Calculated properties

## Sn2Cd2As3P (C2)
r2SCAN meta-GGA results
cell volume V: 442.1 Å³
number of formula units Z: 2

## AcBi2O4I (P4/mmm)
r2SCAN+D4 results
conventional cell volume (8 atoms): 160.2 Å³
volume per atom: 20.03 Å³

## Al2In2NAs3 (P-4m2)
GGA-PBEsol results
unit cell volume: 175.8 Å³
number of formula units Z: 1

## SnCd14Te16 (P-42m)
r2SCAN+rVV10 results
volume of the unit cell: 1081 Å³
number of formula units Z: 1

## NbNiCu2 (Pmmn)
SevenNet-0 (machine-learned potential) results
remark: doubtful: it relaxed to a cell whose proportions differ from the given one's by over 8%
unit-cell volume (8 atoms): 103.9 Å³

## Zr8CN7 (Fm-3m)
PET-OMAD-S (machine-learned potential) results
unit cell volume: 761.5 Å³
number of formula units Z: 4

## Al2Co4OsCr (R-3m)
GGA-PBEsol results
unit cell volume (hexagonal axes, 24 atoms): 281.7 Å³

## VSrO3Cl (Pnma)
r2SCAN meta-GGA results
conventional cell volume: 370.1 Å³
number of atoms in the cell: 24

## D03 AlCu3
DFT-LDA results
volume of the unit cell (16 atoms): 185.7 Å³
volume per atom: 11.61 Å³

## Pb8NaCs3O18 (P2/m)
r2SCAN+rVV10 results
unit cell volume (60 atoms): 1172 Å³

## NbTiSi2 (Cmmm)
GGA-PBEsol results
unit cell volume: 119.3 Å³
number of formula units Z: 2

## Rh2La2MgLiSi4 (C222)
HSE06 hybrid DFT results
cell volume: 363.8 Å³
number of formula units Z: 2

## SnNiLa (P-6m2)
r2SCAN meta-GGA results
unit cell volume (3 atoms): 71.94 Å³

## Al2Ag4Sc3 (C2/m)
r2SCAN meta-GGA results
cell volume V (Z = 2): 339.3 Å³

## B2 CoHf
GGA-PBE results
unit-cell volume (Z = 1): 31.60 Å³
volume per atom: 15.80 Å³

## Ga2CdRh2La3 (Amm2)
PET-OMAD-S (machine-learned potential) results
volume of the conventional unit cell (16 atoms): 368.8 Å³

## Pb2AcNaSe4 (I-4m2)
HSE06 hybrid DFT results
unit cell volume: 474.9 Å³
number of atoms in the cell: 16

## Mo4AlGeC2 (Amm2)
GGA-PBEsol results
cell volume V: 208.9 Å³
number of formula units Z: 2

## ordered Hf0.375Zr0.625N (P3m1)
DFT-LDA results
volume of the conventional unit cell (16 atoms): 182.8 Å³

## AgPd4La2P3 (P-4m2)
r2SCAN meta-GGA results
cell volume V: 185.9 Å³
number of atoms in the cell: 10
volume per atom: 18.59 Å³

## NbVW2O10 (C2)
PET-OMat-S (machine-learned potential) results
cell volume V: 355.5 Å³
number of atoms in the cell: 28
volume per atom: 12.70 Å³

## Bi2In2Sr (P63/mmc)
r2SCAN+rVV10 results
conventional cell volume (10 atoms): 355.4 Å³

## InCu2 (P4/nmm)
PET-OMat-S (machine-learned potential) results
unit cell volume: 95.81 Å³
number of formula units Z: 2
volume per atom: 15.97 Å³

## ordered Sn0.125Si0.875 (P-43m)
MACE-MPA-0 (machine-learned potential) results
unit cell volume (8 atoms): 177.8 Å³
volume per atom: 22.22 Å³

## barium tellurite (Pnma)
r2SCAN meta-GGA results
cell volume: 1135 Å³
number of atoms in the cell: 60
volume per atom: 18.92 Å³

## HgMg4Ca (Cmcm)
r2SCAN meta-GGA results
unit cell volume: 601.7 Å³
number of atoms in the cell: 24

## Ru2MoNb3 (P4/mmm)
GGA-PBEsol results
unit-cell volume (6 atoms): 94.57 Å³

## Hg4Se3S5O28 (P1)
HSE06+D3 results
cell volume (40 atoms): 562.0 Å³

## Ca3C3S (Cm)
r2SCAN meta-GGA results
unit cell volume: 245.7 Å³
number of formula units Z: 2

## Sn4N2TeSe (P-6m2)
GGA-PBEsol results
cell volume V: 161.6 Å³
number of formula units Z: 1
volume per atom: 20.20 Å³

## Ga3B3As4Sb2 (P3m1)
SevenNet-l3i5 (machine-learned potential) results
conventional cell volume: 236.9 Å³
number of formula units Z: 1

## AgSrBaP (F-43m)
HSE06 hybrid DFT results
cell volume V (16 atoms): 469.3 Å³
volume per atom: 29.33 Å³